First-principles data

## La₂GeI₂ (R-3m)
r2SCAN+rVV10 results
exfoliation energy: 12.5 meV Å⁻²

## Ga₉As₇S₂Cl₂ (Imm2)
vdW-DF3-opt2 results
exfoliation energy: 13.0 meV Å⁻²

## LuSeI (Pmmn)
vdW-DF3-opt2 results
exfoliation energy: 13.9 meV Å⁻²

## 3R-Lu₂CCl₂
r2SCAN+rVV10 results
exfoliation energy: 15.0 meV Å⁻²

## BiTeF (P6₃mc)
r2SCAN+D4 results
exfoliation energy: 18.4 meV Å⁻²

## matlockite-type BiOI
r2SCAN+rVV10 results
exfoliation energy: 17.1 meV Å⁻²

## 1T-ZrTe2 (P-3m1)
r2SCAN+rVV10 results
exfoliation energy: 21.0 meV Å⁻²

## 1T''-NbTe₂
r2SCAN+D4 results
exfoliation energy: 23.5 meV Å⁻²